We ran r2SCAN+SOC on LaCuS2 in No. 156 and found that its cell volume V is 91.01 Å³, its number of formula units Z is 1 and its volume per atom is 22.75 Å³.

We ran PBEsol on SnGeC4Si2 in I-4 and found that its unit cell volume is 191.7 Å³, its number of formula units Z is 2 and its volume per atom is 11.98 Å³.

We ran PET-OMat-S (machine-learned potential) on SrAuP in No. 119 and found that its cell volume V (12 atoms) is 285.0 Å³ and its volume per atom is 23.75 Å³.

When Rh3PtAl4 in I4/mmm is calculated with r2SCAN, the unit cell volume is 216.3 Å³ and the number of formula units Z is 2.

When δ-TaN in Fm-3m is calculated with OFR2, the cell volume V (8 atoms) is 84.83 Å³ and the volume per atom is 10.60 Å³.

We ran r2SCAN+rVV10 on C9H18Cl4N3O2P3 in No. 2 and found that its unit cell volume (78 atoms) is 863.5 Å³ and its volume per atom is 11.07 Å³.

We ran optB86b-vdW on AsNS2F6 in No. 12 and found that its cell volume (20 atoms) is 315.8 Å³ and its volume per atom is 15.79 Å³.

We ran r2SCAN+U on Sr2ZrVO6 in Pnma and found that its unit-cell volume is 511.6 Å³, its number of formula units Z is 4 and its volume per atom is 12.79 Å³.

When KCuO in No. 139 is calculated with PBEsol, the cell volume V (Z = 8) is 464.5 Å³.

When NbRuRhAl in No. 99 is calculated with r2SCAN, the unit cell volume (Z = 1) is 58.17 Å³ and the volume per atom is 14.54 Å³.

When LiCdAsO4 in No. 82 is calculated with PBE, the unit cell volume (14 atoms) is 211.2 Å³.

When LaRh6Be3Si in No. 187 is calculated with r2SCAN, the cell volume is 150.4 Å³ and the number of formula units Z is 1.

When Ca3AlO in No. 221 is calculated with PBEsol, the conventional cell volume (5 atoms) is 109.9 Å³.

When In4Te3S2 in No. 12 is calculated with r2SCAN+rVV10, the conventional cell volume is 501.7 Å³ and the number of formula units Z is 2.

We ran PBE on VPtNi in Imm2 and found that its volume of the unit cell is 78.89 Å³, its number of formula units Z is 2 and its volume per atom is 13.15 Å³.

When ZnAlSbS in No. 160 is calculated with r2SCAN, the volume of the conventional unit cell (hexagonal axes, 12 atoms) is 296.0 Å³.

We ran rev-vdW-DF2 on Fe2PBr in No. 156 (remark: not the ground state) and found that its volume of the unit cell (4 atoms) is 75.10 Å³ and its volume per atom is 18.78 Å³.

We ran r2SCAN on Gd3Pd2P4 in R-3m and found that its unit cell volume (hexagonal axes) is 551.9 Å³ and its number of formula units Z is 3.

We ran PBEsol on TaCo4Al5 in No. 123 and found that its cell volume V is 122.4 Å³ and its number of atoms in the cell is 10.

We ran r2SCAN on NbNiGe in No. 62 and found that its unit cell volume (Z = 4) is 169.6 Å³.

We ran rev-vdW-DF2 on Po3AsP in No. 13 and found that its volume of the unit cell (20 atoms) is 592.1 Å³.

We ran r2SCAN on TlGa3Al2P6 in No. 156 and found that its unit cell volume (Z = 1) is 257.2 Å³.

When AlN in F-43m is calculated with r2SCAN, the cell volume is 83.84 Å³ and the number of formula units Z is 4.

When FeNi3Al4 in No. 123 is calculated with EAM (force field), the volume of the unit cell is 106.7 Å³ and the number of atoms in the cell is 8.

When CoNiCuPd in Pmm2 is calculated with r2SCAN, the unit cell volume is 96.55 Å³, the number of atoms in the cell is 8 and the volume per atom is 12.07 Å³.

When Ta2PtPd in No. 65 is calculated with LDA, the unit cell volume is 124.5 Å³ and the number of formula units Z is 2.

When Mg3Cd5SbN in No. 8 is calculated with r2SCAN, the volume of the unit cell is 2304 Å³ and the number of atoms in the cell is 120.

We ran PET-OMAD-S (machine-learned potential) on In2Ga2AsP3 in No. 5 and found that its volume of the unit cell is 371.8 Å³ and its number of formula units Z is 2.

We ran vdW-DF on Sn3STe5 in No. 156 and found that its cell volume (Z = 1) is 296.8 Å³.

When TiNbN in No. 129 is calculated with PBEsol, the unit-cell volume is 74.86 Å³, the number of atoms in the cell is 6 and the volume per atom is 12.48 Å³.

We ran PBEsol on InGaAlP3 in No. 44 and found that its unit cell volume is 262.5 Å³ and its number of atoms in the cell is 12.

When ordered Hf0.5Ti0.5O2 in No. 109 is calculated with LDA, the conventional cell volume (24 atoms) is 265.8 Å³.